Simulation summary

GeIn₂Te₄ (I4̄m2, no. 119)
functional: PET-OMAD-S (machine-learned potential)
lowest optical phonon frequency at Γ (imaginary shown as negative): -70.18 1/cm

TlNbCl₆ (C2/c, no. 15)
functional: r²SCAN+rVV10
volume: 25.7 Å^3/atom

proustite (silver thioarsenite), conduction-band electrons
functional: HSE06+SOC
maximum power factor per unit relaxation time (PF/τ) for Seebeck magnitudes ≥ 100 μV/K at 300 K: 14 ×10¹⁰ W/(m K² s)

Al(NO3)3·6H2O (C2/c)
functional: r²SCAN+rVV10
electron density-of-states effective mass: 9.0 m₀
N_c at 300 K: 6.7e+20 cm^-3
splitting between the lowest and second-lowest conduction bands: 0.00 eV
hole density-of-states effective mass: 22 m₀
effective valence band density of states (300 K): 2.6e+21 cm^-3
energy spacing of the two uppermost valence bands: 0.00 eV

hexagonal Mg(0001)/cubic NaF(100)
functional: r²SCAN+rVV10
remark: this method failed a lab check: work of separation
work per unit area to separate the interface into two free surfaces: 0.228 J m-2

PrErH₂Cl₄ (P6̄m2, no. 187), V_Cl center, site 2h at 1/3 2/3 0.37
functional: HSE06
remark: further charges may be stable; 4f levels left out
E(+/0) - E_VBM: 3.45 eV
E_CBM - E(+/0): 1.55 eV
E(0/-) - E_VBM: 4.78 eV
E_CBM - E(0/-): 0.21 eV

WRu₄Ga₃ (R3̄m, no. 166)
functional: r2SCAN
second-order elastic constant C11: 401 GPa
second-order elastic constant C12: 180 GPa
second-order elastic constant C13: 177 GPa
second-order elastic constant C33: 401 GPa
second-order elastic constant C44: 104 GPa
second-order elastic constant C14: 1.3 GPa

CuAgSe₄O₁₀ (P1̄, no. 2)
functional: rVV10
bulk modulus K: 27 GPa

Rb₂IrN₂ (P3̄m1, no. 164)
functional: r2SCAN
volume: 25.0 Å^3/atom

TiTa2Au (P4mm)
functional: r2SCAN
DOS(E_F) (with SOC): 0.91 per eV per atom

Zn₂AlO₂N (Cmc2₁, no. 36)
functional: r²SCAN shifted to the HSE06 gap
static index of refraction (electronic only): 1.95
optical dielectric constant: 3.80
real part of the complex refractive index at 589 nm: 2.00
birefringence Δn at long wavelengths: 0.012
refractive-index anisotropy at 589 nm: 0.016
Abbe no.: 23

Ca₈Mn₃N₈ (C2/m, no. 12)
functional: r2SCAN
second-order elastic constant C11: 114 GPa
second-order elastic constant C12: 45.0 GPa
second-order elastic constant C13: 49.2 GPa
second-order elastic constant C22: 175 GPa
second-order elastic constant C23: 54.2 GPa
second-order elastic constant C33: 139 GPa

K3Y3SnS8 (R-3m)
functional: r²SCAN+rVV10
electron density-of-states effective mass: 0.45 m₀
N_c at 300 K: 7.7e+18 cm^-3
splitting between the lowest and second-lowest conduction bands: 1.92 eV
hole effective mass: 1.0 m₀
hole density-of-states effective mass: 2.0 m₀
effective valence band density of states (300 K): 7.3e+19 cm^-3

NASICON-type KHf₂(PO₄)₃
functional: r2SCAN
average frequency weighted by the K partial VDOS: 104 1/cm
average frequency weighted by the Hf partial VDOS: 165 1/cm
average frequency weighted by the P partial VDOS: 663 1/cm
average frequency weighted by the O partial VDOS: 504 1/cm

Cd2ZnAsI3 (Pm)
functional: HSE06
calculated band-gap energy: 1.86 eV

Sc4CS2 (Cmmm)
functional: r2SCAN
lightness (L*): 61
redness (a*): 4
CIELAB b*: -3
chroma in the CIE L*a*b* colour space: 5